DFT results

Task: estimate the HSE06 hybrid DFT result for the (010) surface of VMo4 (C2/m) (4.4 Å film).
Answer: theoretical band gap 0.00 eV

Task: estimate the DFT (PBEsol) result for FeMn3B2 (Fmm2).
Answer: lowest ω_opt(Γ) (< 0 if imaginary) 258.9 cm^-1

Task: estimate the HSE06 hybrid DFT result for Al_Ga in InGaZnO4 (IGZO) (P2/m) (an ordered alloy) (remark: shallow levels aren't counted).
Answer: charge state with the lowest formation energy at every EF in the gap 0 e

Task: estimate the r2SCAN meta-GGA result for Cu3Ga7 (Im-3m).
Answer: G-modulus 26.8 GPa, Young modulus 72.8 GPa, Poisson's ratio 0.36, crystal density 7.13 g/cm^3, K 86.6 GPa and elastic anisotropy index Aᵁ 0.03

Task: estimate the r2SCAN+U result for FeV(PO4)2F2 (P-1) (at 600 K).
Answer: lattice thermal conductivity along the a axis within a single 100 nm grain 3.4 W/(m K), lattice thermal conductivity along the b axis within a single 100 nm grain 2.6 W/(m K) and grain-interior phonon thermal conductivity parallel to c at 100 nm grain size 3.2 W/(m K)

Task: estimate the r2SCAN meta-GGA result for LaAgGa2Al4 (P4/mmm).
Answer: room-temperature resistivity 29.0 micro-ohm cm

Task: estimate the BEEF-vdW result for a (100) film of Y2Ni2Sn (about 7 Å thick (on the ordered crystal's own axes), with Ir for the outermost Ni) (remark: doubtful).
Answer: DOS within ~0.2 eV of EF 0.703 states/eV per atom

Task: estimate the r2SCAN+rVV10 result for BaLaCuTe3 (P21/m).
Answer: electron effective mass me* along the b direction 0.31 m_e, conduction-band effective mass at 3° from the a axis 0.40 m_e and electron effective mass in a direction tilted 3 degrees from the perpendicular to the ab plane 3.3 m_e

Task: estimate the r2SCAN+DMFT at 600 K with a fixed double counting and no 4f levels on trivalent Ce result for CeRuGe5 (C2/m) (double counting: fixed, bands: r2scan, kelvin: 600).
Answer: magnetic-ion share of the DMFT DOS at the gap edge where that share is smaller (0 if gapless or if a wide band sets the gap) 0.00 %

Task: estimate the r2SCAN+U result for Ca2ScWO6 (P21/c).
Answer: mean on-site force constant Φii of Ca 118 N/m, mean on-site force constant Φii of Sc 262 N/m, mean on-site force constant Φii of W 551 N/m and mean on-site force constant Φii of O 191 N/m

Q: What does r2SCAN with HSE06 band edges give for Si_Mg in clinoenstatite (magnesium metasilicate) (P21/c) (site 4e at 0.24 0.01 0.46) (remark: further charges may be stable)?
A: The zero-phonon line for hole capture in charge state +1 is 3.99 eV, the Franck-Condon shift dFC for capture of a hole by a center of charge +1 is 2.16 eV, the ⟨ħω⟩ (h⁺ capture, initial q = +1) is 68 meV, the lower limit on the Huang–Rhys factor for hole capture by a center of charge +1 is 31.9, the classical NMP hole-capture barrier (initial charge state +1) is 0.39 eV and the free-to-bound emission peak (radiative hole capture, initial q = +1) is 1.84 eV.

Q: What does r2SCAN meta-GGA give for Ni5ZnTe (P4/mmm)?
A: The bare Drude plasma energy is 2.28 eV, the minimum Drude plasma frequency over polarization directions is 2.07 eV, the lowest plasmon energy is 17.44 eV, the localised surface plasmon Q factor (−ε1/ε2) for 633 nm light is 0.69, the solar absorptivity of the opaque material is 32 % and the daylight transmission at 10 nm thickness is 26 %.

Q: What does GW (G0W0 from HSE06) give for CdZn3S3Te (P3m1)?
A: The theoretical band gap is 1.60 eV.

Task: estimate the r2SCAN+rVV10 result for ZrSeS (P3m1) (at 300 K).
Answer: lattice thermal conductivity along the a axis within a single 100 nm grain 7.2 W/(m K), lattice thermal conductivity along the b axis within a single 100 nm grain 7.2 W/(m K) and grain-interior phonon thermal conductivity parallel to c at 100 nm grain size 1.2 W/(m K)

Q: What does r2SCAN+U give for Ba4FePu3O12 (P-1)?
A: The effective density of states in the valence band at 300 K is 3e+20 cm^-3, the spacing between the uppermost valence band and the next one of like spin is 0.00 eV and the splitting between the highest spin-up and highest spin-down valence states is 0.30 eV.

Task: estimate the r2SCAN+rVV10 result for Ba12In3O4 (Im-3).
Answer: bare Drude plasma energy 1.71 eV, lowest plasmon energy 5.99 eV, solar absorptivity of the opaque material 58 %, daylight transmission at 10 nm thickness 45 % and mean imaginary part of the interband dielectric function from 800 to 2500 nm 18

Task: estimate the r2SCAN meta-GGA result for PrB3O6 (praseodymium metaborate) (C2/c) (at 600 K).
Answer: phononic part of the thermal conductivity 3.6 W/(m K), lattice thermal conductivity without isotope scattering 3.7 W/(m K), κL at 100 nm grain size 3.3 W/(m K), lattice thermal diffusivity (D_lat) 1.1 mm²/s, CV per unit volume 3.26 MJ/(m³ K) and heat-capacity-weighted mean anharmonic linewidth relative to frequency (%) 3.5

Q: What does r2SCAN meta-GGA give for YMgRhCu (F-43m)?
A: The formation energy is -0.41 eV atom⁻¹.

Task: estimate the r2SCAN+U+rVV10 result for Cs3AgCo2Br8 (P-3m1).
Answer: Co–Br nearest-neighbor distance 2.36 angstrom, Ag–Br nearest-neighbor distance 2.83 angstrom and Cs–Br nearest-neighbor distance 3.45 angstrom

Q: What does r2SCAN with HSE06 band edges give for Hf_Na in Na2HfSi2O7 (P-1) (site 2i at 0.26 0.15 0.51, in the growth that favours it most) (remark: further charges may be stable)?
A: The formation energy at the VBM for charge state -3 is 24.28 eV.

Task: estimate the r2SCAN meta-GGA result for IrIn3 (Pnma).
Answer: avg. Bader charge (Ir) -1.36 e and avg. Bader charge (In) 0.45 e

Q: What does r2SCAN meta-GGA give for La4ZnSn8 (Pmm2)?
A: The formation energy is -0.68 eV atom⁻¹.

Task: estimate the r2SCAN+D3(BJ) result for neutral V_In in YInSe3 (P3m1) (35-atom cell).
Answer: mean radial shift ⟨Δr⟩ of the defect's first neighbours (negative if inward) -0.191 angstrom and greatest distance moved by any host atom 0.259 angstrom

Q: What does r2SCAN meta-GGA give for VRhSn (F-43m)?
A: The electronic dielectric constant is 29.8, the ionic contribution to the dielectric constant is 14.6, the RI is 5.46, the birefringence δ is 0.000, the below-gap reflectance is 0.477 and the electronic polarizability αe is 11.8 Å³ per formula unit.